First-principles data

antiperovskite Fe₃RhN / DFT (r2SCAN) (remark: elastically unstable) / ρ: 8.36 g/cm³
trigonal Ti₃NbMn₈ (P3m1) / DFT (r2SCAN) / largest local spin moment inside an integration sphere: 2.93 μ_B
triclinic C₁₂H₁₂CuN₁₀O₆ (P-1) / r2SCAN+rVV10 / width of the fully spin-polarized energy window below the VBM: 0.00 eV / opposite-spin conduction band edge above the CBM: 1.61 eV
triclinic Sr(ClO₄)₂·4H₂O (P-1), holes / r2SCAN with spin–orbit coupling (remark: The holes are so heavy that they may hop rather than move in bands, which the calculation assumes) / Seebeck coefficient at 900 K and a carrier concentration of 1e+18 cm⁻³: 881 μV K⁻¹ / Seebeck coefficient at 900 K and a carrier concentration of 1e+19 cm⁻³: 682 μV K⁻¹ / Seebeck coefficient at 900 K and a carrier concentration of 1e+20 cm⁻³: 484 μV K⁻¹ / Seebeck coefficient at 900 K and a carrier concentration of 1e+21 cm⁻³: 287 μV K⁻¹
trigonal Mn₂Os(CN)₆ (manganese hexacyanoosmate(II)) (P-31m) / DFT (r2SCAN) / rms thermal displacement of Mn atoms parallel to c at 298 K: 0.099 Å / root-mean-square displacement of manganese perpendicular to the c axis at 298 K: 0.096 Å / rms thermal displacement of Os atoms parallel to c at 298 K: 0.069 Å / root-mean-square displacement of osmium perpendicular to the c axis at 298 K: 0.083 Å / rms thermal displacement of C atoms parallel to c at 298 K: 0.091 Å / root-mean-square displacement of carbon perpendicular to the c axis at 298 K: 0.100 Å
tetragonal FePt₃Ni₁₂ (P4/mmm), under 2 GPa pressure / MACE-MPA-0 (machine-learned potential) / V/N: 12 Å³/atom
tetragonal CaCoFeF₆ (P4₂nm), temp. 300 K / r2SCAN+U / phonon frequency below which 50% of the heat is carried for a grain size of 100 nm: 77 1/cm / phonon frequency below which 90% of the heat is carried for a grain size of 100 nm: 236 1/cm
tetragonal ScTa₄Fe₅ (P4/mmm), (110) surface, 6.4 Å thick layer / hybrid DFT (HSE06) / theoretical band gap: 0.0 eV
BaSn3 (P63/mmc) / PBEsol with spin–orbit coupling / free-carrier plasma frequency: 4.8 eV / rms Fermi velocity √⟨v_F²⟩: 0.83 ×10⁶ m/s / Allen–Dynes logarithmically averaged phonon energy: 8.0 meV / Allen–Dynes root-mean-square phonon frequency ω2: 9.5 meV / electron-phonon coupling constant λ times mean square phonon energy: 52 meV² / energy below which phonons contribute 50% of the EPC constant λ: 8.6 meV
Zn0.25Mg0.75GeO3 (R-3), random alloy / DFT (r2SCAN) / formation energy: -2.2 eV atom⁻¹
trigonal Cd₃ZnS₃Te (P3m1), uniaxial [11-20] strain of +2%, laterally clamped / DFT (PBEsol) / theoretical band gap: 0.0 eV
monoclinic HfSeTe (Pm), 2D slab, 2-layer / rVV10 / vacuum work function: 5.0 eV
Sc4BiAsSe2 (P2/m) / DFT (r2SCAN) / Drude plasma frequency: 3.64 eV / r.m.s. Fermi speed: 4.83 ×10⁵ m/s / resistivity–mean free path product (ρλ): 18.9 ×10⁻¹⁶ Ω m² / smallest principal plasma frequency: 3.01 eV / max. plasma freq.: 4.03 eV / product of bulk resistivity and mean free path (ρ0λ) along the optimal axis: 15.7 ×10⁻¹⁶ Ω m²
orthorhombic TiNiRuPt (Pmmm) / DFT (r2SCAN) / V/N: 14 Å³/atom
Zn2VN3 (Cmc21), interstitial N / r2SCAN with HSE06 band edges / E_ZPL (hole capture, initial charge 0): 1.43 eV / structural relaxation energy after a defect of charge 0 captures a hole: 0.62 eV / peak emission energy Eem for hole capture at charge 0 (if radiative): 0.81 eV / photoluminescence linewidth at 300 K for recombination of a valence-band hole with the defect in charge state 0: 0.55 eV
Cmcm LaRh (001)/P6₃mc AlN (10-10) / r2SCAN+rVV10 / minimum interfacial distance: 2.14 Å / potential step due to the interface dipole: -1.17 eV